Computed values

We ran r2SCAN, quasi-harmonic to first order, at constant pressure, with the electrons' part, if any on Re₄OsC in Pmm2, No. 25 and found that its Cp(300 K) from r2SCAN is 133.8 J/(mol K).
When FePdSb4 in P2/m is calculated with r2SCAN meta-GGA, the energy above the ground-state hull is 35 meV per atom, the cohesive energy Ec is 3.30 eV/atom, the D(EF) is 0.22 per eV per atom, the bare Sommerfeld coefficient is 3.06 mJ/(mol K²), the crystallographic density Dx is 8.15 g/cm^3 and the SOC-corrected formation energy is -0.140 eV/atom.
When TiGeAs in P4/nmm is calculated with r2SCAN meta-GGA, the energy above the ground-state hull is 129 meV per atom, the cohesive energy Ec is 4.39 eV/atom, the D(EF) is 0.35 per eV per atom, the bare Sommerfeld coefficient is 2.46 mJ/(mol K²) and the crystallographic density Dx is 6.52 g/cm^3.
We ran r2SCAN meta-GGA on Zr₂Co₁₂As₇ in P-6, No. 174 and found that its energy above the ground-state hull is 16 meV per atom, its cohesive energy Ec is 4.54 eV/atom, its D(EF) is 0.23 per eV per atom, its bare Sommerfeld coefficient is 11.3 mJ/(mol K²) and its crystallographic density Dx is 8.66 g/cm^3.
We ran PBEsol+DMFT on Nb₂CrB₆ in P6/mmm, No. 191 and found that its electronic specific heat coefficient Cel/T is 24.552 mJ/(mol K²).
We ran PBEsol+DMFT on ordered NiTe₀.₅Se₁.₅ in Pm, No. 6 and found that its electronic specific heat coefficient Cel/T is 3.495 mJ/(mol K²).
We ran r2SCAN+rVV10 on amorphous Ge50Si20S30 (remark: a learned potential made the glass) and found that its vibrational entropy at 300 K is 3.57 k_B per atom and its zero-point vibrational energy (ZPVE) is 42.1 meV per atom.
We ran PBEsol+DMFT on Pd4Ag2Au in Immm and found that its electronic specific heat coefficient Cel/T is 8.750 mJ/(mol K²).
We ran PET-MAD, harmonic, at constant volume, on a structure that the potential relaxed and DFT didn't on ZrNbAl in P63/mmc and found that its harmonic heat capacity at 298 K by a learned potential is 68.4 J/(mol K).
We ran r2SCAN+rVV10 on ZrInBi in I4/mmm, No. 139 and found that its energy above the ground-state hull is 94 meV per atom, its cohesive energy Ec is 4.04 eV/atom, its D(EF) is 0.25 per eV per atom, its bare Sommerfeld coefficient is 1.74 mJ/(mol K²), its crystallographic density Dx is 9.00 g/cm^3 and its SOC-corrected formation energy is -0.284 eV/atom.
When ordered Hf₀.₇₅Zr₀.₂₅Pt in Pm, No. 6 is calculated with r2SCAN meta-GGA, the energy above the ground-state hull is 19 meV per atom, the cohesive energy Ec is 7.14 eV/atom, the D(EF) is 0.60 per eV per atom, the bare Sommerfeld coefficient is 2.84 mJ/(mol K²), the crystallographic density Dx is 15.57 g/cm^3 and the SOC-corrected formation energy is -1.199 eV/atom.
We ran a learned potential, harmonic, at constant volume, without any electrons' part, on a structure that the potential relaxed and DFT didn't on TiPt7BeSi in I4mm and found that its harmonic heat capacity at 298 K by a learned potential is 227 J/(mol K).
Measurements on AlAs (F-43m) at ambient pressure find a Grüneisen parameter of 0.66 (high-temperature value, thermal expansion) and a heat capacity of 46 J/(mol K) (single crystal). Measurements on AlAs (cubic, F-43m) at ambient pressure find a standard entropy of 60.2 J/(mol K) (298 K). When zinc-blende aluminum arsenide (AlAs) in F-43m, No. 216 (P = 4.5 GPa) is calculated with DFT (PBEsol), the Grüneisen parameter at 300 K is 0.278, the heat capacity at constant pressure (300 K) is 43.46 J/(mol K) and the S at 298.15 K is 54.50 J/(mol K).
When Sc2RuSi2 in P4/mbm is calculated with r2SCAN meta-GGA, the energy above the ground-state hull is 31 meV per atom, the cohesive energy Ec is 5.64 eV/atom, the D(EF) is 0.46 per eV per atom, the bare Sommerfeld coefficient is 5.40 mJ/(mol K²) and the crystallographic density Dx is 4.98 g/cm^3.
When MgTi2S4 in C2/m is calculated with r2SCAN meta-GGA, the energy above the ground-state hull is 35 meV per atom, the cohesive energy Ec is 4.89 eV/atom, the D(EF) is 0.25 per eV per atom, the bare Sommerfeld coefficient is 4.13 mJ/(mol K²) and the crystallographic density Dx is 3.21 g/cm^3.
When Ni4RhPt5 in P4/mmm is calculated with r2SCAN meta-GGA, the energy above the ground-state hull is 7 meV per atom, the cohesive energy Ec is 5.36 eV/atom, the D(EF) is 0.99 per eV per atom, the bare Sommerfeld coefficient is 23.4 mJ/(mol K²), the crystallographic density Dx is 16.23 g/cm^3 and the SOC-corrected formation energy is -0.104 eV/atom.